Simulation summary

InAl2As3 (Cc, no. 9), substitutional carbon impurity at the arsenic site, 4a position with (x, y, z) = (0.13, 0.26, 0.87) / DFT-HSE06 / (0/-1) acceptor level above the valence band 0.04 eV / (0/-1) acceptor level below the conduction band 1.99 eV
HfZr3O8 (I-42m, no. 121), antisite zirconium on the hafnium sublattice / DFT-HSE06 / (+2/0) transition level above the valence band 1.29 eV / (+2/0) transition level below the conduction band 4.55 eV
BaIn2Se4 (Fddd, no. 70), selenium self-interstitial / r²SCAN+rVV10 with HSE06 band edges / (+2/+1) double donor level above the valence band 0.34 eV / (+2/+1) double donor level below the conduction band 2.33 eV / (+1/0) donor level above the valence band 0.50 eV / (+1/0) donor level below the conduction band 2.17 eV / (0/-2) transition level above the valence band 1.74 eV / (0/-2) transition level below the conduction band 0.94 eV
BaCuScS3 (Cmcm, no. 63), antisite copper on the scandium sublattice / r²SCAN with HSE06 band edges / (-1/-2) double acceptor level above the valence band 0.75 eV / (-1/-2) double acceptor level below the conduction band 1.02 eV
Mg6Se5S (C2/m, no. 12), substitutional fluorine impurity at the selenium site, 4g site at (0, 0.33, 0) / DFT-HSE06 / (+1/0) donor level above the valence band 2.76 eV / (+1/0) donor level below the conduction band 0.01 eV
Cu2MgSiTeSe3 (Cm, no. 8), substitutional nitrogen impurity at the selenium site, 2a position with (x, y, z) = (0.89, 0, 0.74) / r²SCAN with HSE06 band edges (remark: further charges may be stable) / (0/-1) acceptor level above the valence band 0.51 eV / (0/-1) acceptor level below the conduction band 1.26 eV
Ba3AlF9 (Pnma, no. 62), substitutional yttrium impurity at the barium site, direct coordinates 0.17 0.25 0.54, Wyckoff symbol 4c / DFT-HSE06 / (+1/-1) transition level above the valence band 8.05 eV / (+1/-1) transition level below the conduction band 0.90 eV / (-1/-2) double acceptor level above the valence band 8.50 eV / (-1/-2) double acceptor level below the conduction band 0.45 eV / (-2/-3) triple acceptor level above the valence band 8.73 eV / (-2/-3) triple acceptor level below the conduction band 0.22 eV
Ba2YAlSe5 (P-1, no. 2), barium monovacancy, Wyckoff site 2i, x = 0.13, y = 0.48, z = 0.29 / DD-RSH-CAM / (+3/+2) triple donor level above the valence band 0.25 eV / (+3/+2) triple donor level below the conduction band 2.78 eV / (0/-2) transition level above the valence band 1.01 eV / (0/-2) transition level below the conduction band 2.03 eV
polar orthorhombic HfO2 (Pca21, no. 29), substitutional strontium impurity at the hafnium site / DFT-HSE06 (remark: the host may rearrange around Sr_Hf(+2); the host may rearrange around Sr_Hf(+1)) / (+2/+1) double donor level above the valence band 0.56 eV / (+2/+1) double donor level below the conduction band 5.53 eV
melt-quenched amorphous O60Al40, substitutional nickel impurity at the aluminum site, ⟨…⟩ over sites / DFT-r2SCAN (remark: the same calculation in HSE06 failed its lab check; a learned potential made the glass) / (+1/0) donor level above the valence band 0.07 eV / (0/-1) acceptor level above the valence band 1.24 eV / (-1/-2) double acceptor level above the valence band 4.32 eV
monoclinic Ga2O3, complex formed by a substitutional carbon impurity at the oxygen site and a substitutional titanium impurity at the gallium site / DFT-HSE06 (remark: the host may rearrange around C_O–Ti_Ga(+5); C_O–Ti_Ga(+5) may not be converged) / (+5/+3) transition level above the valence band 1.75 eV / (+5/+3) transition level below the conduction band 2.44 eV
ZrP2O7 (Pnnm, no. 58), oxygen monovacancy, 8h site at (0.2, 0.93, 0.27) / r²SCAN with HSE06 band edges (remark: further charges may be stable; The perfect crystal gains by a distortion that a defect or a carrier set off in another calculation, so it is probably unstable at 0 K, and these numbers are for the undistorted form) / (-1/-2) double acceptor level above the valence band 5.87 eV / (-1/-2) double acceptor level below the conduction band 0.20 eV
BaWO4 (P21/c, no. 14), substitutional yttrium impurity at the barium site, 4e site (0.5, 0.56, 0.85) / DFT-HSE06 (remark: further charges may be stable) / (+1/0) donor level above the valence band 4.35 eV / (+1/0) donor level below the conduction band 0.79 eV
HfZrO4 (Pc), La on Zr's site next to Y on Zr's site, an ordered alloy / DFT-r2SCAN (remark: the host may rearrange around La_Zr–Y_Zr(+1)) / (+1/0) donor level above the valence band 0.09 eV
melt-quenched amorphous O62.5Al25Si12.5, sodium interstitial defect, ⟨…⟩ over sites / DFT-HSE06 (remark: this method failed its lab check; a learned potential made the glass; HSE06 spreads holes too much in silica; the carrier often lies away from the defect) / (+1/0) donor level above the valence band 5.29 eV / (+1/0) donor level below the conduction band 0.45 eV
diopside-type CaMgGe2O6, magnesium monovacancy / DD-RSH-CAM (remark: further charges may be stable) / (+2/-1) transition level above the valence band 3.11 eV / (+2/-1) transition level below the conduction band 4.05 eV / (-1/-2) double acceptor level above the valence band 3.20 eV / (-1/-2) double acceptor level below the conduction band 3.95 eV